DFT (r2SCAN) predicts that CaFeIrC2 in Cm has a formation energy from the elements of 0.15 eV atom⁻¹.
DFT (r2SCAN) predicts that YNi47Cu16 in #139 has a formation energy from the elements of 0.06 eV atom⁻¹.
optB88-vdW predicts that Hf2SiGe in #38 has a formation energy from the elements of -0.62 eV atom⁻¹.
DFT (r2SCAN) gives Na6PdF12 in #2 a formation energy from the elements of -2.29 eV atom⁻¹.
PET-OMat-S (machine-learned potential) gives In3Cu2Co2Sb3 in #156 a formation energy from the elements of 0.01 eV atom⁻¹.
PET-OMAD-S (machine-learned potential) gives Sc2Hf6AsP3 in #38 a formation energy from the elements of -0.95 eV atom⁻¹.
DFT-PBEsol predicts that Au6BBi2 in #225 has a formation energy from the elements of 0.15 eV atom⁻¹.
r²SCAN+rVV10 gives Na2LaPaSe4 in P2/m a formation energy from the elements of -1.73 eV atom⁻¹.
MACE-MPA-0 (machine-learned potential) predicts that CuInSn in #11 has a formation energy from the elements of 0.01 eV atom⁻¹.
hybrid DFT (HSE06) predicts that CsZr2N3 in I4/mmm has a formation energy from the elements of -1.25 eV atom⁻¹.
hybrid DFT (HSE06) gives Cd8GaSi in #1 a formation energy from the elements of 0.14 eV atom⁻¹.
As measured, FeCr2O4 (Fd-3m) has a formation enthalpy of -1444.7 kJ/mol (chromite, 298 K). hybrid DFT (HSE06) gives FeCr2O4 in Fd-3m a formation energy from the elements of -2.19 eV atom⁻¹.
DFT (r2SCAN) predicts that Tm3Au3Sb4 in I-43d has a formation energy from the elements of -0.88 eV atom⁻¹.
r²SCAN+rVV10 gives C12H8CuN6O7 in #15 a formation energy from the elements of -0.12 eV atom⁻¹.
DFT-PBEsol predicts that VHg in #11 has a formation energy from the elements of 0.24 eV atom⁻¹.
DFT-PBEsol gives PdCoNi2B4 in #6 a formation energy from the elements of -0.24 eV atom⁻¹.